DFT results

Within r²SCAN+D3(BJ), Pd1 S4 Si1 [C2/m] is found to have a hole effective mass (harmonic mean over directions) of 0.905 m0.
C$_{14}$H$_{24}$Pb$_2$ [C2/m] was studied in DFT (LDA) (remark: doubtful), where its hole effective mass (harmonic mean over directions) equals 3.550 m0.